Q: What does r²SCAN give for monoclinic BO8Pb4V (P21/c)?
A: The mean net atomic charge of Pb from Bader analysis is 1.40 e, the mean net atomic charge of V from Bader analysis is 2.22 e, the mean net atomic charge of B from Bader analysis is 2.40 e and the mean net atomic charge of O from Bader analysis is -1.28 e.

Task: estimate the r²SCAN result for tetragonal As3La2Pd4Sb (P-4m2).
Answer: color coordinate L* 73, CIELAB a* -1, yellowness (b*) 0.00 and chroma (C*ab) 1

Q: What does r²SCAN give for C6H5FN2S2 (P21/c) (remark: doubtful)?
A: The electron effective mass m* is 2.87 m0.

Q: What does r2SCAN with hybrid band edges give for the interface between a-Y0.6Si0.4O1.7 and GaN (remark: a learned potential made the glass)?
A: The valence band offset (hole barrier) is 1.34 eV.

Task: estimate the r²SCAN result for Ta3NbC (C2/m).
Answer: magnetic moment 0.0 μB per atom

Q: What does r²SCAN give for monoclinic tantalum molybdenum nitride (Ta2MoN5) (C2)?
A: The crystal density is 8.82 g/cm3, the energy relative to the most stable decomposition products is 103 meV atom⁻¹ and the cohesive energy (E_coh) is 6.60 eV/atom.

Task: estimate the r2SCAN+rVV10 result for monoclinic rubidium sodium uranium telluride (Rb3NaU2Te6) (C2/m).
Answer: magnetic moment 0.3 μB per atom

Task: estimate the r2SCAN and r2SCAN+rVV10 result for MgInGaSe4 (I-4) (remark: signs depend on the cell's orientation).
Answer: r63^el -3.09 pm/V, r41^el -2.98 pm/V, r13^el 0.93 pm/V and r51^el 0.89 pm/V

Task: estimate the B3LYP result for MnPS3 (C2/m) (remark: it relaxed far from the starting structure).
Answer: formation enthalpy -0.7 eV/atom

Task: estimate the r²SCAN result for orthorhombic intermetallic Fe3RhIr (Cmcm).
Answer: electronic DOS at the Fermi energy 0.70 per eV per atom

Q: What does r²SCAN give for a (001) slab of cubic calcium titanium fluoride (CaTiF6) (Fm-3m) (12.3 Å thick layer)?
A: The γ_surf is 0.3 J/m^2.

Task: estimate the r2SCAN+rVV10 result for the GaPO4(01−12)–Mo(110) interface (remark: this method failed a lab check: a work of adhesion's change between two substrates).
Answer: interfacial cleavage energy 1.89 J/m^2, work of adhesion (limited to the metal's work of cohesion) 1.89 J/m^2 and contact angle θ 116 °

Task: estimate the optB88-vdW result for MgGa2Se4 (R3m).
Answer: D(E) averaged from about 0.4 eV below to about 0.4 eV above EF 0.376 states/eV per atom

Q: What does r²SCAN give for orthorhombic intermetallic Ti2Rh3Ir3 (Pmmm)?
A: The color coordinate L* is 84, the CIELAB a* is -1, the yellowness (b*) is -2 and the chroma (C*ab) is 2.

Q: What does HSE06 give for rhombohedral potassium praseodymium telluride (KPrTe2) (R-3m)?
A: The Seebeck coefficient S (undoped, DOS scattering, 900 K) is -112 μV K⁻¹.

Task: estimate the r²SCAN result for tetragonal intermetallic Ag2CuIn (I-4m2).
Answer: ρλ along the worst axis 8.81 ×10⁻¹⁶ Ω m²

Q: What does r2SCAN + SOC give for tetragonal CdHg4Se4Te (I-4m2) (remark: The undoped crystal's own electrons and holes change the coefficient by 10 μV/K or more up to 10¹⁹ per cm³ at 300 K, up to 10²⁰ at 600 K and up to 10²⁰ at 900 K, and the second set's often at heavier doping and lower temperature too. Those values, of which some even have their sign reversed, hang on the gap, and on giving electrons and holes the same relaxation time. r2SCAN can close a real gap)?
A: The Seebeck coefficient S (undoped, DOS scattering, 300 K) is -119 μV K⁻¹, the Seebeck coefficient S (undoped, DOS scattering, 600 K) is -92 μV K⁻¹ and the Seebeck coefficient S (undoped, DOS scattering, 900 K) is -79 μV K⁻¹.

Q: What does HSE06 give for trigonal Al3As4In3Sb2 (P3m1) (biaxially strained by -2% in the (11-20) plane)?
A: The minimum optical phonon frequency ω_min at the Γ point (imaginary modes negative) is 30.49 1/cm.

Q: What does r2SCAN+U give for MnAu2F8 (P21/c)?
A: The elastic stiffness C44 is 15.0 GPa, the elastic stiffness C55 is 22.0 GPa, the elastic stiffness C66 is 5.4 GPa, the elastic stiffness C15 is -0.4 GPa, the elastic stiffness C25 is -2.3 GPa and the elastic stiffness C35 is 6.4 GPa.

Task: estimate the PBEsol result for V2Ru4ZnSi (P4/mmm) (1 + 1 superlattice).
Answer: computed band-gap energy 0.0 eV

Q: What does r2SCAN with HSE06 band edges give for an oxygen self-interstitial (O_i) in monoclinic barium zinc oxide (Ba2ZnO3) (C2/c) (defect formation energy minimized over growth conditions) (remark: further charges may be stable)?
A: The defect formation energy ΔHD,q (q = 0, EF = EV) is 1.33 eV, the defect formation energy ΔHD,q (q = -1, EF = EV) is 3.44 eV and the defect formation energy ΔHD,q (q = -2, EF = EV) is 5.65 eV.

Task: estimate the r²SCAN result for monoclinic GeLi2O4Zn (Pc).
Answer: electron effective mass m* 0.44 m0

Q: What does r²SCAN give for hexagonal zirconium ruthenium aluminum silicide (Zr3RuAl3Si2) (P-62m)?
A: The Zr-site Vzz is 5.12 ×10²¹ V/m², the EFG asymmetry parameter η at the Zr site is 0.16, the absolute value of eQV_zz/h at the zirconium nucleus is 21.8 MHz, the maximum zirconium nuclear quadrupole resonance (NQR) frequency is 6.51 MHz, the Ru-site Vzz is 1.88 ×10²¹ V/m² and the EFG asymmetry parameter η at the Ru site is 0.00.

Task: estimate the r2SCAN+rVV10 result for orthorhombic intermetallic Au3InBi2 (Cmcm).
Answer: computed band-gap energy (incl. SOC) 0.00 eV